Computed values

r²SCAN predicts that Bi₂O₆TiZn in #7 has a net magnetic moment of 0.00 μB/atom. SG4 predicts that BeO in #176 (at 3 GPa) has a calculated smallest direct gap of 6.672 eV. Measurements on BeO (P63mc) at ambient pressure find a band gap of 10.6 eV. r2SCAN+rVV10 gives corundum-type Al₂O₃(0001) covered by Al₃Sc(111) a spacing of 2.21 Å. r2SCAN+rVV10 predicts that Ga₂Se₄Te in #87 has a field gradient Vzz (Ga) of -1.99 ×10²¹ V/m², a field gradient's asymmetry (Ga) of 0.00, a quadrupole coupling size (Ga) of 8.22 MHz, a highest NQR line (Ga) of 4.11 MHz, a field gradient Vzz (Te) of -127 ×10²¹ V/m² and a field gradient's asymmetry (Te) of 0.00. r2SCAN+U gives CeO₈S₂Tl in #166 a sizes of spin moments (with spin-orbit coupling, Ce) of 0.96 μB and a net spin moment (with spin-orbit coupling) of 0.99 μB per formula unit. HSE06 + SOC gives the In₀.₂₅Ga₀.₇₅As/InAs₀.₃₁₂₅P₀.₆₈₇₅ heterojunction, pseudomorphic on InP(110) an electron barrier from the first layer into the second of 0.224 eV, a hole barrier from the first layer into the second of 0.287 eV, a calculated first layer's gap of 0.532 eV and a calculated second layer's gap of 1.043 eV. r²SCAN predicts that the (010) surface of Gd2Ti2O7 in Cmc21 (ending in O over Gd) has a surface energy of 0.73 J/m2. HSE06 + SOC gives CuNbO₃ in #14 a undoped Seebeck coefficient with scattering by density of states (900 K) of -980 μV/K. r2SCAN+rVV10 predicts that N₂PbS₂ in #19 has a field gradient Vzz (Pb) of -30.2 ×10²¹ V/m² and a field gradient's asymmetry (Pb) of 0.28. r²SCAN predicts that Ga₈Ni₆Si in #148 has a colour CIELAB (L*) of 76, a colour CIELAB (a*) of -1, a colour CIELAB (b*) of 2 and a colour CIELAB (C*) of 2. r²SCAN gives Ba3Pd2Ag4 in C2/m a unscreened plasma energy of free electrons of 3.80 eV, a least unscreened plasma energy over polarisations of 2.82 eV, a lowest plasmon of 7.74 eV, a plasmonic quality −ε1/ε2 at 633 nm of 0.05, a sunlight absorbed by an opaque piece of 51 % and a daylight through a 10 nm film of 40 %. r²SCAN gives Al₂Ba in #227 a states at the Fermi level of 0.52 per eV per atom. r2SCAN+rVV10 with HSE06 band edges gives F-43m CdS(100) on Cmcm Sr3Sn2O7(100) a valence offset (film less substrate) of 0.868 eV and a conduction offset (film less substrate) of -1.15 eV. GGA-PBEsol predicts that SrCd2Sn2 in I4/mmm (remark: without LO-TO splitting) has a highest zone-center phonon frequency of 167 cm-1. r²SCAN gives Sr4HgAl6O14 in P42/mnm a density of 3.66 g/cm³, an energy above competing phases of 25 meV/atom and a cohesive energy of 5.82 eV/atom. r2SCAN+U+rVV10 gives γ-FeHO₂ in #36 (at 300 K) a median free path (heat carriers) of 71 nm, a median speed (heat carriers) of 3.7 km/s and a median lifetime (heat carriers) of 14 ps. r²SCAN gives GeO₂ in #33 a vibrational free energy (50 K) of 79 meV/atom, a vibrational free energy (100 K) of 77 meV/atom, a vibrational free energy (200 K) of 68 meV/atom, a vibrational free energy (298 K) of 51 meV/atom, a vibrational free energy (600 K) of -33 meV/atom and a vibrational free energy (1000 K) of -197 meV/atom. r2SCAN shifted to the HSE06 gap predicts that BaCu₂O₂ in #141 has a refractive index at 589 nm (across c) of 2.39 and a refractive index at 589 nm (along c) of 2.34. r2SCAN+rVV10 gives KTlSnSe2 in C2/m an electron density of states mass of 1.1 m_e, an effective density of conduction states at 300 K of 2.9e+19 per cm³, a distance to the next conduction band of 0.67 eV, a hole mass of 1.4 m_e, a hole density of states mass of 2.3 m_e and an effective density of valence states at 300 K of 8.7e+19 per cm³. r2SCAN+rVV10 predicts that HP₂ in #12 has a mean electron effective mass of 0.45 m_e. r²SCAN predicts that GaTaO4 in C2/m has a strongest infrared line of 513 cm-1, a strongest infrared line's intensity of 1069 km/mol, a total infrared intensity of 6114 km/mol and a highest polar longitudinal frequency of 1029 cm-1. r²SCAN predicts that BaGaPt₂ in #166 has a quadrupole coupling size (Ga) of 41.9 MHz and a highest NQR line (Ga) of 21.0 MHz. r²SCAN predicts that Ti3ZnN in Cmcm has a shear modulus of 106 GPa and a Young's modulus of 262 GPa. r²SCAN gives AsNiTi in #62 an electron phonon coupling lambda of 0.41, a three lowest branches share of lambda of 20 %, a superconducting temperature of 0.41 K, a superconducting temperature anisotropic of 0.48 K, a superconducting temperature by McMillan's formula of 0.47 K and a superconducting temperature by Allen and Dynes formula of 0.47 K.